Q: What does r²SCAN+rVV10 give for triclinic C₇H₈ClCuN₃O₂ (space group P1̄, no. 2)?
A: The elastic stiffness constant C11 is 24.9 GPa, the elastic stiffness constant C12 is 16.0 GPa, the elastic stiffness constant C13 is 10.8 GPa, the elastic stiffness constant C22 is 61.6 GPa, the elastic stiffness constant C23 is 16.3 GPa and the elastic stiffness constant C33 is 34.7 GPa.

Task: estimate the r2SCAN result for tetragonal Ru₂SrGeP (space group I4mm, no. 107).
Answer: elastic stiffness constant C11 218 GPa, elastic stiffness constant C12 84.8 GPa, elastic stiffness constant C13 49.4 GPa, elastic stiffness constant C33 81.1 GPa, elastic stiffness constant C44 61.4 GPa and elastic stiffness constant C66 107 GPa

Q: What does r2SCAN give for trigonal In₂Mg₇ (space group P3̄1m, no. 162)?
A: The elastic stiffness constant C11 is 64.9 GPa, the elastic stiffness constant C12 is 32.0 GPa, the elastic stiffness constant C13 is 28.1 GPa, the elastic stiffness constant C33 is 77.9 GPa, the elastic stiffness constant C44 is 22.2 GPa and the elastic stiffness constant C15 is 4.2 GPa.

Q: What does r²SCAN+rVV10 give for triclinic C₆H₁₂Li₂O₁₂S₂ (space group P1̄, no. 2)?
A: The elastic stiffness constant C24 is 3.6 GPa, the elastic stiffness constant C25 is -2.5 GPa, the elastic stiffness constant C26 is 1.3 GPa, the elastic stiffness constant C34 is 10.0 GPa, the elastic stiffness constant C35 is -14.9 GPa and the elastic stiffness constant C36 is 0.0 GPa.

Task: estimate the r2SCAN result for LaMg2VN4 (space group Pmn21).
Answer: elastic stiffness constant C44 40.0 GPa, elastic stiffness constant C55 60.4 GPa and elastic stiffness constant C66 56.0 GPa

Q: What does r2SCAN give for monoclinic Zr₅YP₆ (space group C2/m, no. 12)?
A: The elastic stiffness constant C11 is 232 GPa, the elastic stiffness constant C12 is 68.2 GPa, the elastic stiffness constant C13 is 96.6 GPa, the elastic stiffness constant C22 is 234 GPa, the elastic stiffness constant C23 is 96.3 GPa and the elastic stiffness constant C33 is 204 GPa.

Q: What does r2SCAN give for monoclinic GaCu₂CaF₈ (space group C2/m, no. 12)?
A: The elastic stiffness constant C11 is 132 GPa, the elastic stiffness constant C12 is 33.8 GPa, the elastic stiffness constant C13 is 49.0 GPa, the elastic stiffness constant C22 is 106 GPa, the elastic stiffness constant C23 is 67.6 GPa and the elastic stiffness constant C33 is 148 GPa.

Task: estimate the r2SCAN result for orthorhombic TiZrAs₂Te₂ (space group Imm2, no. 44).
Answer: elastic stiffness constant C44 65.8 GPa, elastic stiffness constant C55 89.4 GPa and elastic stiffness constant C66 53.8 GPa

Q: What does r2SCAN give for orthorhombic In₂PdEu (space group Cmcm, no. 63)?
A: The elastic stiffness constant C44 is 28.6 GPa, the elastic stiffness constant C55 is 53.0 GPa and the elastic stiffness constant C66 is 21.5 GPa.

Task: estimate the r2SCAN result for La3Zn3SbSi2O14 (space group P321).
Answer: elastic stiffness constant C11 159 GPa, elastic stiffness constant C12 88.1 GPa, elastic stiffness constant C13 94.3 GPa, elastic stiffness constant C33 229 GPa, elastic stiffness constant C44 42.4 GPa and elastic stiffness constant C14 3.6 GPa

Q: What does r2SCAN give for La3ScIn4 (space group P4/mmm)?
A: The elastic stiffness constant C11 is 67.2 GPa, the elastic stiffness constant C12 is 45.4 GPa, the elastic stiffness constant C13 is 48.6 GPa, the elastic stiffness constant C33 is 76.7 GPa, the elastic stiffness constant C44 is 41.5 GPa and the elastic stiffness constant C66 is 45.2 GPa.

Task: estimate the r²SCAN+U result for trigonal RhMnTeO₆ (space group P3̄1c, no. 163).
Answer: elastic stiffness constant C11 269 GPa, elastic stiffness constant C12 114 GPa, elastic stiffness constant C13 58.8 GPa, elastic stiffness constant C33 133 GPa, elastic stiffness constant C44 34.3 GPa and elastic stiffness constant C15 -16.1 GPa

Q: What does r2SCAN give for orthorhombic Sn₆FeY₂ (space group Cmmm, no. 65)?
A: The elastic stiffness constant C11 is 126 GPa, the elastic stiffness constant C12 is 36.7 GPa, the elastic stiffness constant C13 is 51.1 GPa, the elastic stiffness constant C22 is 101 GPa, the elastic stiffness constant C23 is 36.9 GPa and the elastic stiffness constant C33 is 112 GPa.

Q: What does r2SCAN give for orthorhombic HfCa₂O₄ (space group Pbca, no. 61)?
A: The elastic stiffness constant C44 is 67.6 GPa, the elastic stiffness constant C55 is 76.9 GPa and the elastic stiffness constant C66 is 80.2 GPa.

Q: What does r²SCAN+rVV10 give for triclinic AlBi₂Se₂BrCl₄ (space group P1̄, no. 2)?
A: The elastic stiffness constant C44 is 11.1 GPa, the elastic stiffness constant C55 is 8.8 GPa, the elastic stiffness constant C66 is 17.4 GPa, the elastic stiffness constant C14 is -1.7 GPa, the elastic stiffness constant C15 is -0.4 GPa and the elastic stiffness constant C16 is 7.6 GPa.

Q: What does r2SCAN give for monoclinic YC₂ (space group C2/m, no. 12)?
A: The elastic stiffness constant C46 is -9.1 GPa.

Q: What does r2SCAN give for orthorhombic ZnGeO₃ (space group Amm2, no. 38)?
A: The elastic stiffness constant C11 is 281 GPa, the elastic stiffness constant C12 is 75.4 GPa, the elastic stiffness constant C13 is 67.5 GPa, the elastic stiffness constant C22 is 258 GPa, the elastic stiffness constant C23 is 65.4 GPa and the elastic stiffness constant C33 is 93.8 GPa.

Task: estimate the r²SCAN+rVV10 result for orthorhombic AgYBaSe₃ (space group Cmcm, no. 63).
Answer: elastic stiffness constant C11 101 GPa, elastic stiffness constant C12 36.1 GPa, elastic stiffness constant C13 26.1 GPa, elastic stiffness constant C22 74.8 GPa, elastic stiffness constant C23 29.7 GPa and elastic stiffness constant C33 98.9 GPa

Q: What does r²SCAN+rVV10 give for monoclinic Mg₂Ba₂As₃ (space group C2/m, no. 12)?
A: The elastic stiffness constant C11 is 98.8 GPa, the elastic stiffness constant C12 is 22.2 GPa, the elastic stiffness constant C13 is 23.2 GPa, the elastic stiffness constant C22 is 90.3 GPa, the elastic stiffness constant C23 is 30.1 GPa and the elastic stiffness constant C33 is 79.7 GPa.

Q: What does r²SCAN+rVV10 give for monoclinic ScPS₄ (space group P2₁/c, no. 14)?
A: The elastic stiffness constant C11 is 33.0 GPa, the elastic stiffness constant C12 is 14.4 GPa, the elastic stiffness constant C13 is 27.6 GPa, the elastic stiffness constant C22 is 79.8 GPa, the elastic stiffness constant C23 is 6.9 GPa and the elastic stiffness constant C33 is 60.3 GPa.

Q: What does r²SCAN+rVV10 give for orthorhombic SiP2 (space group Pnma)?
A: The elastic stiffness constant C44 is 10.9 GPa, the elastic stiffness constant C55 is 16.9 GPa and the elastic stiffness constant C66 is 46.2 GPa.

Q: What does r2SCAN give for tetragonal SnSc₂O₂ (space group I4/mmm, no. 139)?
A: The elastic stiffness constant C11 is 167 GPa, the elastic stiffness constant C12 is 76.8 GPa, the elastic stiffness constant C13 is 30.5 GPa, the elastic stiffness constant C33 is 130 GPa, the elastic stiffness constant C44 is 11.5 GPa and the elastic stiffness constant C66 is 85.1 GPa.

Task: estimate the r2SCAN result for orthorhombic BiAu₅Ca₆ (space group Cmmm, no. 65).
Answer: elastic stiffness constant C44 22.1 GPa, elastic stiffness constant C55 27.2 GPa and elastic stiffness constant C66 22.7 GPa

Task: estimate the r²SCAN+rVV10 result for rhombohedral NbZr₃S₈ (space group R3̄m, no. 166).
Answer: elastic stiffness constant C11 136 GPa, elastic stiffness constant C12 23.3 GPa, elastic stiffness constant C13 9.0 GPa, elastic stiffness constant C33 36.4 GPa, elastic stiffness constant C44 5.5 GPa and elastic stiffness constant C14 1.2 GPa

Task: estimate the r2SCAN result for Pd8Au3 (space group C2/m).
Answer: elastic stiffness constant C44 67.1 GPa, elastic stiffness constant C55 39.0 GPa, elastic stiffness constant C66 69.3 GPa, elastic stiffness constant C15 -19.5 GPa, elastic stiffness constant C25 0.9 GPa and elastic stiffness constant C35 19.8 GPa

Task: estimate the r²SCAN+rVV10 result for trigonal CaSr₂Te₃ (space group P3̄m1, no. 164).
Answer: elastic stiffness constant C11 68.5 GPa, elastic stiffness constant C12 19.4 GPa, elastic stiffness constant C13 26.6 GPa, elastic stiffness constant C33 62.1 GPa, elastic stiffness constant C44 32.3 GPa and elastic stiffness constant C14 10.2 GPa

Task: estimate the r2SCAN result for LaMgGa2Al2 (space group P-3m1).
Answer: elastic stiffness constant C11 109 GPa, elastic stiffness constant C12 68.6 GPa, elastic stiffness constant C13 34.7 GPa, elastic stiffness constant C33 123 GPa, elastic stiffness constant C44 56.3 GPa and elastic stiffness constant C14 -14.5 GPa

Task: estimate the r2SCAN result for cubic SnAu₂Ca (space group Fm3̄m, no. 225).
Answer: elastic stiffness constant C11 83.8 GPa, elastic stiffness constant C12 67.8 GPa and elastic stiffness constant C44 23.0 GPa

Q: What does r2SCAN give for tetragonal TiMnN₂ (space group I4₁/amd, no. 141)?
A: The elastic stiffness constant C11 is 474 GPa, the elastic stiffness constant C12 is 135 GPa, the elastic stiffness constant C13 is 143 GPa, the elastic stiffness constant C33 is 258 GPa, the elastic stiffness constant C44 is 151 GPa and the elastic stiffness constant C66 is 166 GPa.

Q: What does r2SCAN give for tetragonal Zn₂Pd₉Y (space group P4/mmm, no. 123)?
A: The elastic stiffness constant C11 is 180 GPa, the elastic stiffness constant C12 is 134 GPa, the elastic stiffness constant C13 is 150 GPa, the elastic stiffness constant C33 is 177 GPa, the elastic stiffness constant C44 is 71.4 GPa and the elastic stiffness constant C66 is 55.4 GPa.

Task: estimate the r²SCAN+rVV10 and r²SCAN result for tetragonal InLa₅Se₈ (space group I4̄, no. 82).
Answer: elastic stiffness constant C11 115 GPa, elastic stiffness constant C12 31.7 GPa, elastic stiffness constant C13 35.9 GPa, elastic stiffness constant C33 125 GPa, elastic stiffness constant C44 27.3 GPa and elastic stiffness constant C66 19.9 GPa

Task: estimate the r²SCAN+rVV10 result for monoclinic VSrRbS₄ (space group P2₁/m, no. 11).
Answer: elastic stiffness constant C46 -3.5 GPa